Simulation summary

| Crystal | Space group | Method | Result |
|---|---|---|---|
| orthorhombic Pt₃Ru₄ | Imm2, orthorhombic | PBEsol | a 2.697 angstrom; b-axis lattice constant 3.827 angstrom; length of lattice vector c 19.02 angstrom; volumetric mass density 16.74 g/cm³; mean nearest-neighbor separation 2.641 angstrom |
| trigonal AlAs₂Ga₂P | P3m1, trigonal | r2SCAN | a 3.959 angstrom; length of lattice vector c 9.698 angstrom; volumetric mass density 4.379 g/cm³; mean nearest-neighbor separation 2.409 angstrom; shortest Ga–neighbor distance in the first coordination shell 2.372 angstrom; longest Ga–neighbour distance in the first coordination sphere 2.446 angstrom |